Simulation summary

| crystal | space group | functional | auxiliary-field QMC cohesive energy E_coh [eV/atom] | fraction of the cohesive energy due to electron correlation [%] |
|---|---|---|---|---|
| KBiTe2 (potassium bismuth telluride) | R-3m | AFQMC on cohesion (with the RPA's size correction) | 2.763 | 63 |
| In2AlAsSe3 | Cm | AFQMC on cohesion (with the RPA's size correction) | 3.465 | 43 |